Simulation summary

When Ag3(AsF6)F6 (space group P-1) is calculated with r²SCAN, the elastic constant (C45) is 1.2 GPa, the elastic constant (C46) is -3.1 GPa and the elastic constant (C56) is -1.4 GPa.
We ran PBEsol on PdCo2Ta (space group Pmmn, no. 59) and found that its density of states within about 0.2 eV of the Fermi level is 0.951 states/eV per atom, its spin polarisation near the Fermi level is -46.09 % and its largest spin moment on one atom is 0.477 μB.
When Hf2CN4 (space group P-3m1, no. 164) is calculated with r²SCAN+rVV10, the largest acousto-optic figure of merit for longitudinal sound is 3.46 10⁻¹⁵ s³/kg, the largest Brillouin figure n⁷p²/ρv is 593 10⁻⁹ m² s/kg and the change of the mean refractive index with pressure is 2.30 10⁻³ per GPa.
When RhYLiSb (space group F-43m, no. 216) is calculated with r²SCAN50, the calculated smallest direct gap is 2.476 eV.
We ran r²SCAN on Co2Fe3 (space group P4/mmm, no. 123) and found that its electrons per atom (filled shells, Fe 3d) is 6.7, its band centre from the Fermi level (filled shells, Fe 3d) is -3.11 eV, its electrons per atom (filled shells, Co 3d) is 7.8 and its band centre from the Fermi level (filled shells, Co 3d) is -2.87 eV.
We ran r²SCAN+U on V2Fe2O7 (space group C2/m, no. 12) and found that its elastic constant (C46) is 3.4 GPa.
We ran r²SCAN + SOC on Al2Ir2MnCrTi2 (space group P-4m2, no. 115) and found that its orbital moments (spins along b, Ti) is 0.006 μB.
When amorphous Ge-Te-Se-Sb (29 at.% Te, 27 at.% Se and 6 at.% Sb, balance Ge) is calculated with r²SCAN+rVV10 (remark: a learned potential made the glass), the mean Born charge (Ge) is 2.09 e, the mean Born charge (Sb) is 3.40 e, the mean Born charge (Se) is -1.96 e and the mean Born charge (Te) is -1.64 e.
We ran r²SCAN+rVV10 on the (100) surface of Ba3Hf2S7 (space group I4/mmm) (ending in Ba3Hf2S7 over Ba3Hf2S7) and found that its surface energy is 0.66 J/m2.
When Zr2N (space group P42/mnm, no. 136) is calculated with r²SCAN, the mean Bader basin volume (Zr) is 17.9 Å³ and the mean Bader basin volume (N) is 12.5 Å³.
When Ag(001) on PbO(001) (litharge structure) is calculated with r²SCAN+rVV10 with HSE06 band edges, the electron barrier is 0.68 eV. Experimentally, Ag on PbO has a Schottky barrier for electrons of 0.95 eV (300 K, n-type).
We ran r²SCAN on GaZn4Cu (space group I4/mcm, no. 140) and found that its mean Bader basin volume (Cu) is 13.5 Å³, its mean Bader basin volume (Zn) is 15.1 Å³ and its mean Bader basin volume (Ga) is 15.9 Å³.
We ran r²SCAN on CuEr3SiS7 (space group P63, no. 173) and found that its mean longitudinal polar phonon is 31 meV.
We ran r²SCAN+rVV10 on diboron tetrachloride (space group Pbca, no. 61) and found that its hole mass (along c) is 3.5 m_e, its hole mass (along b) is 4.2 m_e and its hole mass (along a) is 6.7 m_e.
When ZnNiSc3 (space group Cmcm, no. 63) is calculated with r²SCAN, the field gradient Vzz (Ni) is 0.70 ×10²¹ V/m², the field gradient's asymmetry (Ni) is 0.25, the quadrupole coupling size (Ni) is 2.76 MHz, the highest NQR line (Ni) is 1.39 MHz, the field gradient Vzz (Zn) is -1.11 ×10²¹ V/m² and the field gradient's asymmetry (Zn) is 0.02.
When Mo4Sc2Si5 (space group Ibam, no. 72) is calculated with r²SCAN, the volume is 15.2 Å³/atom.